Simulation summary

Compound  Space group  System  Theory  Result
Gd₅N  #12  -  r2SCAN+rVV10  G 25 GPa; Young's modulus 64 GPa
CaFeIrP₂  #119  neutral point defect P_Fe, 25-atom cell  DFT-r2SCAN  average outward relaxation of the first-neighbor shell around the defect 0.285 Å; maximum atomic displacement in the host lattice 0.290 Å
NaInGe₂O₆ pyroxene  -  point defect N_O (2-fold site), 1 in 24  DFT-PBEsol  substitutional energy 4.7 eV
triclinic CaSi₂O₅  -  point defect Mgᵢ  the study of a defect (r2SCAN, against HSE06's band edges)  defect formation energy at mid-gap under the most favorable growth conditions 3.49 eV; interstitial formation energy at mid-gap (elemental reference) 1.53 eV